| crystal | space group | functional | EFG tensor eigenvalue V_zz for Mn [×10²¹ V/m²] | asymmetry parameter of the electric field gradient at Mn | Mn quadrupolar coupling magnitude [MHz] | position of the highest-frequency peak in the manganese NQR spectrum [MHz] | EFG tensor eigenvalue V_zz for Zn [×10²¹ V/m²] | asymmetry parameter of the electric field gradient at Zn |
|---|---|---|---|---|---|---|---|---|
| Mn2Zn | I4/mmm | DFT-r2SCAN | -0.79 | 0.00 | 6.32 | 1.90 | -0.29 | 0.00 |